Computed values

DFT-r2SCAN run on Ti3Co2Cu [P-3m1] finished: cell volume = 82.32 Å³, number of formula units Z = 1
MACE-MPA-0 (machine-learned potential) run on WAs [I4_1md] finished: unit-cell volume (Z = 4) = 128.2 Å³
DFT-r2SCAN run on W5AuBi [Pm] finished: cell volume (70 atoms) = 1312 Å³
DFT-PBEsol run on Ta2VN3 [P-6] finished: cell volume = 63.12 Å³, number of atoms in the cell = 6